Simulation summary

CsCl-type iron rhodium (FeRh) by DFT (r2SCAN) → vibrational entropy at 50 K 3.8 J/(mol K), vibrational entropy at 100 K 17.4 J/(mol K), vibrational entropy at 200 K 43.0 J/(mol K), vibrational entropy at 298 K 61.0 J/(mol K), vibrational entropy at 600 K 94.6 J/(mol K), vibrational entropy at 1000 K 119.8 J/(mol K)
Zr3Ti2Zn (space group P4/mmm) by DFT (r2SCAN) → convex hull distance ΔE_hull 34 meV per atom, atomization energy per atom 4.72 eV/atom, Fermi-level density of states 1.15 per eV per atom, bare Sommerfeld coefficient 16.20 mJ/(mol K²), theoretical density 6.03 g cm⁻³
La3PdGa3 (space group C2/m, #12) by DFT (r2SCAN) → convex hull distance ΔE_hull 41 meV per atom, atomization energy per atom 4.24 eV/atom, Fermi-level density of states 0.69 per eV per atom, bare Sommerfeld coefficient 11.48 mJ/(mol K²), theoretical density 6.72 g cm⁻³
AgSn2GeTe4 (space group P2/m, #10) by r2SCAN+rVV10 → convex hull distance ΔE_hull 20 meV per atom, atomization energy per atom 3.19 eV/atom, Fermi-level density of states 0.25 per eV per atom, bare Sommerfeld coefficient 4.80 mJ/(mol K²), theoretical density 6.89 g cm⁻³, formation energy with SOC -0.164 eV/atom
ZrPdCuAl (space group P6_3mc, #186) by DFT (r2SCAN) → convex hull distance ΔE_hull 28 meV per atom, atomization energy per atom 4.93 eV/atom, Fermi-level density of states 0.64 per eV per atom, bare Sommerfeld coefficient 6.00 mJ/(mol K²), theoretical density 7.35 g cm⁻³
La6InGa2 (space group Immm, #71) by DFT (r2SCAN) → convex hull distance ΔE_hull 35 meV per atom, atomization energy per atom 3.98 eV/atom, Fermi-level density of states 0.91 per eV per atom, bare Sommerfeld coefficient 19.35 mJ/(mol K²), theoretical density 6.13 g cm⁻³
amorphous In2O3–ZnO–SnO2–Ga2O3 (42.2 mol% In2O3, 32.6 mol% ZnO, 19.3 mol% SnO2, 5.9 mol% Ga2O3) by r2SCAN+rVV10 (remark: a learned potential made the glass) → vibrational entropy S_vib at 300 K 2.67 k_B per atom, phonon zero-point energy 61.3 meV per atom
Zr3Fe (space group Cmcm, #63) by PBEsol+DMFT → electronic specific-heat coefficient γ 10.880 mJ/(mol K²)